DFT results

1. Lu$_{2}$Yb$_{2}$BaO$_{6}$ (Cmcm, #63): DFT (r2SCAN) volume of the unit cell (44 atoms) 643.3 Å³, volume per atom 14.62 Å³
2. Mo3Co2Ni (P-6m2): DFT (PBEsol) volume of the unit cell (6 atoms) 76.98 Å³, volume per atom 12.83 Å³
3. Ni$_{2}$NbTi$_{3}$ (P4/mmm, #123): DFT (PBEsol) volume of the unit cell 85.84 Å³, number of formula units Z 1
4. ZnAl2SiAs4 (I-42m): DFT (PBEsol) volume of the unit cell (Z = 2) 354.5 Å³
5. Si$_{2}$O$_{3}$ClF (P1, #1): r²SCAN+rVV10 volume of the unit cell 129.8 Å³, number of atoms in the cell 7
6. Sn$_{2}$CuIrMg$_{4}$ (P-6m2, #187): DFT (PBEsol) volume of the unit cell (Z = 1) 152.5 Å³, volume per atom 19.06 Å³
7. YPdAlSi2 (I-4m2): BEEF-vdW volume of the unit cell 171.9 Å³, number of formula units Z 2
8. ReY$_{2}$O$_{5}$ (P4/n, #85): DFT (r2SCAN) volume of the unit cell 405.4 Å³, number of formula units Z 4, volume per atom 12.67 Å³
9. AgNaSe (P4/nmm, #129): PET-OMat-S (machine-learned potential) volume of the unit cell (Z = 2) 134.3 Å³, volume per atom 22.38 Å³
10. MoTaN$_{2}$ (P-6m2, #187): TM volume of the unit cell (Z = 1) 41.86 Å³
11. La2GaAl2Ge (P-6m2): hybrid DFT (HSE06) volume of the unit cell (6 atoms) 143.7 Å³
12. bismuth scandate (P4mm, #99): DFT (LDA) volume of the unit cell (Z = 1) 69.18 Å³
13. Ru2CuAl (P4/mmm): DFT (r2SCAN) volume of the unit cell 51.61 Å³, number of atoms in the cell 4
14. Zr3NbWMoB2N4 (Amm2): DFT (r2SCAN) volume of the unit cell 270.2 Å³, number of atoms in the cell 24
15. AuCuCs$_{2}$I$_{6}$ (I4/mmm, #139): DFT (r2SCAN) volume of the unit cell (Z = 2) 826.4 Å³, volume per atom 41.32 Å³
16. Au$_{5}$Pd$_{3}$Pt$_{4}$ (Cm, #8): r²SCAN-L volume of the unit cell (Z = 2) 395.4 Å³
17. Ga$_{3}$Ni$_{9}$B$_{2}$C (P-3m1, #164): DFT (PBEsol) volume of the unit cell 159.5 Å³, number of atoms in the cell 15, volume per atom 10.63 Å³
18. IrPbRbH$_{6}$ (F-43m, #216): r²SCAN+rVV10 volume of the unit cell 477.2 Å³, number of formula units Z 4
19. hexagonal rhodium monoboride: DFT (PBEsol) volume of the unit cell 40.16 Å³, number of formula units Z 2, volume per atom 10.04 Å³
20. Al$_{5}$InPAs$_{5}$ (P3m1, #156): r²SCAN+D3(BJ) volume of the unit cell 276.0 Å³, number of formula units Z 1
21. Nb$_{2}$S$_{2}$BrCl (P3m1, #156): vdW-DF-cx volume of the unit cell 118.0 Å³, number of formula units Z 1
22. SnY$_{3}$H$_{4}$ (P4/mmm, #123): DFT (r2SCAN) volume of the unit cell (8 atoms) 122.2 Å³
23. ordered In$_{0.5}$Ga$_{0.5}$N (I-42d, #122): r²SCAN+rVV10 volume of the unit cell 211.5 Å³, number of atoms in the cell 16
24. BaTiN2 (P4/nmm, no. 129): optB88-vdW volume of the unit cell 129.6 Å³, number of formula units Z 2, volume per atom 16.21 Å³
25. TiSn3O8 (C222): AM05 volume of the unit cell 328.1 Å³, number of formula units Z 2
26. AuPd$_{3}$Fe (Cmcm, #63): MACE-MPA-0 (machine-learned potential) volume of the unit cell (Z = 4) 307.7 Å³
27. trirutile-type Bi$_{2}$MgO$_{6}$: DFT (r2SCAN) volume of the unit cell 228.9 Å³, number of formula units Z 2, volume per atom 12.72 Å³
28. Ti2GeN (R-3m): hybrid DFT (HSE06) volume of the unit cell (hexagonal axes) 153.6 Å³, number of atoms in the cell 12
29. Al$_{2}$In$_{4}$P$_{5}$As (P3m1, #156): SevenNet-0+D3(BJ) (machine-learned potential) volume of the unit cell 288.6 Å³, number of atoms in the cell 12
30. NbTa$_{2}$N$_{3}$ (Ima2, #46): PET-OMat-S (machine-learned potential) volume of the unit cell 279.3 Å³, number of atoms in the cell 24
31. BaAg2SiSeS3 (Cm): r²SCAN+D3(BJ) volume of the unit cell 372.8 Å³, number of formula units Z 2
32. ordered TlHf$_{0.125}$Ti$_{0.875}$WO$_{5}$F (Cm, #8): r²SCANh volume of the unit cell (144 atoms) 2189 Å³, volume per atom 15.20 Å³